RbMnCl4 (Cm) by r2SCAN+U → heat of formation -1.59 eV/atom
HfSiC2 (P3m1), -0.8% biaxial strain in the (0001) plane by PBEsol → a-axis lattice constant 3.338 Å, c lattice constant 5.366 Å, ρ 7.396 g/cm3, avg. NN distance rNN 1.943 Å, shortest center-to-vertex distance in the C coordination polyhedron 1.851 Å, longest C–X distance (X = first-shell neighbor) 2.234 Å